Computed values

Task: estimate the DFT (r2SCAN) result for Mg2BC (P6_3/mmc).
Answer: formation enthalpy 0.1 eV per atom